[r2SCAN+D3(BJ)+SOC] Al2BaGaInSr [Imm2] (remark: doubtful: it includes the strain energy of another functional's geometry): energy of mixing ΔE_mix (reference states: BaSrGa2Al2 and BaSrIn2Al2, both in space group P4mm) = 6.656 meV atom⁻¹